Simulation summary

## Sb2O(SO4)2 (P41212)
DFT (PBEsol) results
compression modulus: 15 GPa

## Cr3GaN(001) surface (P-4m2), terminated by CrGa over Cr
DFT (r2SCAN) results
E_vac − EF: 4.22 eV

## LaBi2Sb (P4/mmm)
r²SCAN+rVV10 results
5d-projected electron count per La site in the occupied bands: 2.1
4f-projected electron count per La site in the occupied bands: 0.3
barycentre of the filled part of the La 4f band referenced to the Fermi energy: -1.17 eV
6s-projected electron count per Bi site in the occupied bands: 1.8
barycentre of the filled part of the Bi 6s band referenced to the Fermi energy: -10.95 eV
6p-projected electron count per Bi site in the occupied bands: 3.1

## Ba4Pd3In (Pmm2)
DFT (r2SCAN) results
Vzz(In): 12.1 ×10²¹ V/m²
asymmetry parameter η of the In EFG tensor: 0.16
In quadrupolar coupling magnitude: 226 MHz
highest pure quadrupole resonance frequency of indium: 37.6 MHz